Simulation summary

tetragonal Cd3BeTe4 [I-42m], hydrogen interstitial (H_i) by r²SCAN+rVV10, against HSE06's band edges → donor ionization energy 1.15 eV, acceptor ionisation energy (EA − EV) 0.92 eV, energy separation between the deepest defect level and the nearest band edge 0.92 eV, E_f(H_i⁺, EF = E_VBM) 1.09 eV
C14H6K2O18Tb2 [P-1] by r²SCAN+rVV10 → G-modulus 15.9 GPa, elastic modulus (E) 41.7 GPa, negative ratio of transverse to axial strain 0.31, density ρ 2.97 g/cc, bulk modulus B 34.1 GPa, universal elastic anisotropy (AU) 3.2
orthorhombic Zr5Ga2Bi2 [Cmce] by r2SCAN meta-GGA → volume per atom 22 Å3/atom
orthorhombic La3Cu4Si4 [Immm] by r2SCAN meta-GGA → principal EFG component Vzz at the Cu site -2.28 ×10²¹ V/m², asymmetry parameter of the electric field gradient at Cu 0.39, size of the Cu NMR quadrupolar coupling CQ 12.1 MHz, frequency of the uppermost Cu NQR line 6.21 MHz
chalcopyrite magnesium germanium arsenide, under an applied pressure of 0.5 GPa by GLLB-SC → hole effective mass (harmonic mean over directions) 0.219 m₀
orthorhombic Fe4Co3PtB4 [Amm2] by PET-OMat-S (machine-learned potential) (remark: without LO-TO splitting) → highest-frequency Γ mode without LO–TO splitting 537 cm-1
Ce2Si2O7 [P21/c] by r2SCAN meta-GGA → computed bandgap 0.8 eV
trigonal MgZn4O5 [P3m1] by r²SCAN+SOC → intrinsic thermopower at 900 K with a scattering rate proportional to the density of states -817 μV/K
monoclinic Fe2Pd8Sb [C2/m] by r2SCAN meta-GGA → density of states at the Fermi level 0.51 per eV per atom
tetragonal Sc5Pd4Cu [P4/mmm] by r2SCAN meta-GGA → reflectance (λ = 450 nm) 22 %, reflectance (λ = 550 nm) 38 %, reflectance (λ = 633 nm) 57 %, reflectance (λ = 650 nm) 61 %
monoclinic Ta3SBr7 [Cm], fluorine-for-bromine substitution (FBr), 4b (0.18, 0.25, 0.27) by r²SCAN+rVV10 with HSE06 band edges → emission FWHM at 300 K for electron capture in charge state +1 0.28 eV
LaPtAl [Pnma], (001) surface, 11.7 Å film by DFT (PBEsol) → DOS within ~0.2 eV of EF 0.747 states/eV per atom
amorphous Sb56Si14S30 by r²SCAN with HSE06's shift (remark: a learned potential made the glass) → real part of the refractive index at 1550 nm 4.191
manganochromite (manganese chromite), (1 0 0)-oriented surface by r²SCAN+U (remark: may be polar) → γ_surf 2.0 J/m2
orthorhombic Mn2Pt3Cu [Pmmm] by r2SCAN meta-GGA → heat of formation -0.6 eV per atom
orthorhombic Mg2Cu(0 1 0) surface [Fddd], top layer half a layer of Mg2Cu2, then Mg by r2SCAN meta-GGA → WF 3.6 eV
orthorhombic Pr3SmPd2Sn2O14 [Pmm2] by r2SCAN meta-GGA → density ρ 7.11 g/cc, energy relative to competing phases 8 meV atom⁻¹
monoclinic C28H20N2O2S2 [P2_1/c], under an applied pressure of 1 GPa by SCC-DFTB+LJ (tight binding) → computed minimum direct band gap 1.382 eV
I-copper tungsten sulfide, electrons in the conduction band by HSE06+SOC → maximum S²σ/τ at 300 K for abs(S) ≥ 100 μV/K 6.2 ×10¹⁰ W/(m K² s)
NiPdPb2O8 [Imm2] by PBEsol+DMFT → maximum PM-phase persistent d-shell moment 0.039 μB, max. instantaneous d moment 1.214 μB
monoclinic manganese(II) arsenate (Mn3(AsO4)2) [P2_1/c] by r²SCAN+U → maximum local magnetic moment 4.28 μB, magnetization 0.00 T, energy by which FM order is favored over the best competing order -15 meV per magnetic atom
rhombohedral Ag3BiSe3 [R-3] by r²SCAN+rVV10 → elastic stiffness C15 6.5 GPa
trigonal Rb2TbYO4 [P-3m1], zirconium-for-terbium substitution (ZrTb) by r²SCAN with HSE06 band edges (remark: further charges may be stable) → spectral width of the emission at T = 300 K (h⁺ capture, initial q = 0) 0.64 eV
Ta5NbC6 [C2/m] by r2SCAN meta-GGA → density of states at the Fermi level 0.28 per eV per atom